Computed values

When CaRhZn4 [F-43m] is calculated with DFT (r2SCAN), the energy above the hull (EAH) is 80 meV per atom, the energy of cohesion is 2.56 eV atom⁻¹, the electronic density of states at the Fermi level N(EF) is 0.61 per eV per atom, the γ_band is 8.70 mJ/(mol K²) and the theoretical density is 7.20 g cm⁻³. We ran DFT (r2SCAN) on Ba5Sr2MgZn2 [P4/mbm] and found that its energy above the hull (EAH) is 32 meV per atom, its energy of cohesion is 1.92 eV atom⁻¹, its electronic density of states at the Fermi level N(EF) is 0.83 per eV per atom, its γ_band is 19.5 mJ/(mol K²) and its theoretical density is 3.57 g cm⁻³. We ran PBEsol+DMFT on V3PtB4 [Pmmm] (under biaxial strain of -3% in the (001) plane) and found that its Sommerfeld coefficient γ is 20.008 mJ/(mol K²). We ran DFT (r2SCAN) on ScPt3Ga3 [R-3] and found that its energy above the hull (EAH) is 48 meV per atom, its energy of cohesion is 5.11 eV atom⁻¹, its electronic density of states at the Fermi level N(EF) is 0.26 per eV per atom, its γ_band is 4.34 mJ/(mol K²), its theoretical density is 12.03 g cm⁻³ and its heat of formation with spin-orbit effects included is -0.865 eV atom⁻¹.